Simulation summary

Compound, Symmetry, Method, r2SCAN electron-phonon coupling strength
TiNbC2, R-3m, linear response in r²SCAN, 0.57